compound & symmetry & system & method & remark & result \\
\hline
K4BaPu3O12 & Im-3m & - & r2SCAN & - & conduction-band effective mass 3.40 m_e \\
tetragonal La2CuBi4 & P-4m2 & - & r2SCAN+rVV10 & - & principal component of the electric field gradient at the lanthanum site -1.22 ×10²¹ V/m²; La quadrupolar asymmetry parameter ηQ 0.34; absolute value of the nuclear quadrupole coupling constant of lanthanum 6.09 MHz; highest zero-field quadrupole resonance frequency of the La nuclei 1.29 MHz; principal component of the electric field gradient at the copper site 0.99 ×10²¹ V/m²; Cu quadrupolar asymmetry parameter ηQ 0.00 \\
orthorhombic ZrSSe & Pmn21 & atomically thin sheet, 5 ML & PET-OMat-S+D3(BJ) (machine-learned potential) & - & cleaving energy 0.42 J/m2 \\
hexagonal TiPdGe & P-62m & - & r2SCAN & - & average Ti Bader charge 1.45 e; average Pd Bader charge -0.80 e; average Ge Bader charge -0.64 e \\
monoclinic Ca3PdGa3 & C2/m & - & r2SCAN & - & imaginary part of the interband dielectric function at 0.5 eV 78; imaginary part of the interband dielectric function at 0.75 eV 40; imaginary part of the interband dielectric function at 1 eV 25; imaginary part of the interband dielectric function at 1.25 eV 24; imaginary part of the interband dielectric function at 1.5 eV 23; imaginary part of the interband dielectric function at 2 eV 13 \\
monoclinic PdAu2Ga4 & C2/m & - & r2SCAN & - & nearest-neighbour spacing d(Ga–Ga) 2.54 Å; dNN(Pd–Ga) 2.55 Å; dNN(Au–Ga) 2.56 Å \\
CaGe2O5 & P-1 & +2% biaxial strain in the (100) plane, other dimensions held & HSE06 & without LO-TO splitting & top zone-centre optical mode 846 1/cm \\
tetragonal Sc2MgGe2 & P4/mbm & - & r2SCAN & - & 11 component of the elastic stiffness tensor in Voigt notation 159 GPa; 12 component of the elastic stiffness tensor in Voigt notation 50.5 GPa; 13 component of the elastic stiffness tensor in Voigt notation 51.5 GPa; 33 component of the elastic stiffness tensor in Voigt notation 152 GPa; 44 component of the elastic stiffness tensor in Voigt notation 79.9 GPa; 66 component of the elastic stiffness tensor in Voigt notation 79.5 GPa \\
orthorhombic TaW2Mo & Immm & - & r2SCAN & - & electronic DOS in a window of about ±0.4 eV centered on the Fermi energy 0.410 states/eV per atom \\
SiTeS & P21/c & - & HSE06+D3 & - & computed electronic band gap 2.50 eV \\
WZ GaAs & - & n-type conduction & HSE06 + SOC & - & thermopower at 600 K for a doping level of 1e+18 cm⁻³ -378 μV/K; thermopower at 600 K for a doping level of 1e+19 cm⁻³ -217 μV/K; thermopower at 600 K for a doping level of 1e+20 cm⁻³ -136 μV/K \\
rhombohedral Sr3ZnNiO6 & R-3c & - & r2SCAN+U & - & energy offset between the first and second valence bands 0.00 eV \\